Computed values

Within r²SCAN+rVV10 with HSE06 band edges, CdZnTe2(100) [P-4m2] [zincblende (110)] on top of Li2AgSb(100) [F-43m] is found to have a VBM of the film relative to the substrate of -0.98 eV and a CBM of the film relative to the substrate of -0.12 eV.